Computed values

compound  symmetry  method  remark  B/G ratio  longitudinal elastic wave velocity (v_l) [km s⁻¹]  transverse acoustic velocity [km s⁻¹]  average acoustic velocity [km s⁻¹]  Debye temp. [K]  amorphous limit of the lattice thermal conductivity [W m-1 K-1]
SnIn2Ir  Cmcm  r2SCAN  metallic, and in good metals electrons carry most of the heat  2.84  3.73  1.83  2.05  221  0.54
AgPt2PdBa6  R3  r2SCAN  metallic, and in good metals electrons carry most of the heat  2.43  2.51  1.29  1.45  125  0.24
Cs4H5Se3O16As  P21  r2SCAN  -  2.61  2.74  1.38  1.55  179  0.46
AlRuNiZr  F-43m  r2SCAN  metallic, and in good metals electrons carry most of the heat  2.78  5.81  2.86  3.21  389  1.1
Sr3Ba  R-3m  r2SCAN  metallic, and in good metals electrons carry most of the heat  1.55  2.62  1.54  1.71  132  0.21
SrLaAuSi3  Fmmm  r2SCAN  metallic, and in good metals electrons carry most of the heat  1.48  5.06  3.02  3.34  351  0.77
Ba3Sr2LaTe6  C2/m  r²SCAN+rVV10  metallic, and in good metals electrons carry most of the heat  1.75  3.56  2.03  2.25  198  0.37
C4H18B12  C2/c  r²SCAN+rVV10  -  2.18  3.55  1.89  2.12  310  0.99
Zr3RuZn2  P4/mmm  r2SCAN  metallic, and in good metals electrons carry most of the heat  2.33  5.23  2.73  3.05  347  0.87
Pd4CaP2  Cmmm  r2SCAN  metallic, and in good metals electrons carry most of the heat  2.86  5.01  2.45  2.75  325  0.87
ZnAu2CuSc4  R-3m  r2SCAN  metallic, and in good metals electrons carry most of the heat  2.33  4.55  2.38  2.66  299  0.74
Pd4La2CaGe3  P-4m2  r2SCAN  metallic, and in good metals electrons carry most of the heat  4.13  3.96  1.69  1.91  207  0.54
La3SiO2N3  Fmm2  r2SCAN  -  1.94  6.01  3.32  3.70  453  1.2
La5Sn3O  P63/mcm  r2SCAN  metallic, and in good metals electrons carry most of the heat  1.77  4.00  2.27  2.53  244  0.50
CuLaO2  P63/mmc  r2SCAN  -  4.06  5.17  2.22  2.51  285  0.78
MoLu2O6  C2/c  r2SCAN  -  2.39  5.12  2.65  2.97  384  1.1
ZnCu3Si  R-3m  r2SCAN  metallic, and in good metals electrons carry most of the heat  2.06  5.20  2.82  3.15  396  1.1
HgAgSI  Pmma  r²SCAN+rVV10  -  4.90  2.41  0.96  1.09  106  0.26
mercury(II) hydroxide fluoride  P212121  r2SCAN  -  3.41  2.86  1.31  1.48  188  0.56
Ni2FeTi  P4/mmm  r2SCAN  metallic, and in good metals electrons carry most of the heat  1.93  6.35  3.52  3.92  513  1.4
RuMg2LiH7  P63/mmc  r2SCAN  -  1.41  6.48  3.91  4.33  616  1.8
FeTi3  Immm  r2SCAN  metallic, and in good metals electrons carry most of the heat  1.82  6.17  3.47  3.86  465  1.2
AgFeSc3  P21/m  r2SCAN  metallic, and in good metals electrons carry most of the heat  2.58  4.74  2.40  2.69  293  0.71
Pd2IrRu  R3m  r2SCAN  metallic, and in good metals electrons carry most of the heat  2.53  5.14  2.61  2.93  359  0.98
Ga3AgSr  I-4m2  r2SCAN  metallic, and in good metals electrons carry most of the heat  1.80  4.09  2.31  2.57  277  0.63
CuCo2La2  Immm  r2SCAN  metallic, and in good metals electrons carry most of the heat  3.45  3.61  1.65  1.86  205  0.52
sodium selenate  Fddd  r2SCAN  -  1.91  4.76  2.64  2.94  366  0.97
Zn2PdMg8  C2/m  r2SCAN  metallic, and in good metals electrons carry most of the heat  1.70  5.18  2.97  3.30  366  0.86
Ni3Bi2S2  C2/m  r2SCAN  metallic, and in good metals electrons carry most of the heat  3.39  3.32  1.53  1.72  194  0.51
tricesium phosphate  Pnma  r2SCAN  -  2.39  3.26  1.69  1.89  200  0.47
C2H8NO3P  P212121  r²SCAN+rVV10  -  2.18  4.61  2.46  2.75  402  1.3
CoMoP  Pnma  r2SCAN  metallic, and in good metals electrons carry most of the heat  2.02  7.15  3.90  4.35  567  1.6